At the r2SCAN+rVV10 level, CsHgSbCl6 (P312) shows an electron effective mass of 1.40 m_e.
At the r2SCAN level, La2ZnPdO6 (P2_1/c) shows an electron effective mass of 1.40 m_e.
At the r2SCAN+rVV10 level, CsCl5 (C2/m) shows an electron effective mass of 0.63 m_e.
According to SCC-DFTB+LJ (tight binding), C28H14O6 (P2_1/c) (under an applied pressure of 4 GPa) (remark: doubtful) has an electron effective mass of 8.15 m_e.
At the r2SCAN level, Ga2AlP2As (Cm) (remark: doubtful) shows an electron effective mass of 0.35 m_e.
At the r2SCAN+U level, BaSrFe4O8 (P-31m) shows an electron effective mass of 24.00 m_e.
According to r2SCAN+rVV10, K2Y2NpSe6 (C2/m) has an electron effective mass of 4.90 m_e.
At the r2SCAN+rVV10 level, CsBePaS4 (P2_1/m) shows an electron effective mass of 9.40 m_e.
According to r2SCAN+rVV10, CsLi2NbS4 (I-42m) has an electron effective mass of 1.60 m_e.
At the r2SCAN level, Sr3SF3 (R-3) shows an electron effective mass of 1.70 m_e.
At the r2SCAN+rVV10 level, Na3YI6 (C2) shows an electron effective mass of 1.60 m_e.
According to PBEsol, Al7As5Sb2 (R3m) has an electron effective mass of 0.33 m_e.
According to r2SCAN+rVV10, PbZnS2 (Pmn2_1) has an electron effective mass of 0.28 m_e.
According to r2SCAN, BaW2O6(TeO3) (Pnma) has an electron effective mass of 16.00 m_e.
According to MS-B86bl, LiTiPtTl (F-43m) has an electron effective mass of 2.96 m_e.
At the r2SCAN level, C26H8F4N4S2 (P21/c) (at 1 GPa) (remark: doubtful) shows an electron effective mass of 1.82 m_e.